Simulation summary

| Crystal | Symmetry | System | Theory | Calculated band gap [eV] | experiment |
|---|---|---|---|---|---|
| tetragonal NiIn2 | I4/mcm | - | vdW-DF3-opt1 | 0.0 | - |
| monoclinic SnGe6C | Cm | - | optB86b-vdW | 0.0 | - |
| Sc3AlN4 | C2/m | +1.5% biaxial strain in the (001) plane, other dimensions held | AM05 | 0.2 | - |
| MnFeCo2Ni4 | Pmm2 | - | r²SCAN | 0.0 | - |
| AgGaS0.208Se1.792 | I-42d | random alloy | HSE | 1.5 | - |
| monoclinic C18H8N4O2 | C2/m | at 6 GPa | optB88-vdW | 1.1 | - |
| ZnPt2In | Pmm2 | +1% biaxial strain in the (010) plane | LDA | 0.0 | - |
| rhombohedral NaLuSe2 | R-3m | (11-20) slab, 6.0 Å film | HSE | 2.3 | - |
| trigonal Mn2InTiTe5 | P3 | - | r2SCAN+rVV10 | 0.0 | - |
| ScGaGe | Cmcm | - | WC | 0.0 | - |
| monoclinic BaYMn2O6 | C2/m | - | HSE | 0.0 | - |
| monoclinic Cs3KRb2Au3I3 | Cm | - | CAM-B3LYP | 6.1 | - |
| tungsten | - | +2.25% uniaxial strain along [110], other dimensions held | HSE | 0.0 | unstrained W (Im-3m): band gap 0 eV (a metal, no gap) |
| Sb2CrO2S3 | I4/mmm | spins ferromagnetic | HSE | 0.0 | - |
| Ir2Al3 | I4/mmm | - | HSE | 0.0 | - |
| stannite CuZn2GaSe4 | - | - | HISS+SOC | 2.3 | - |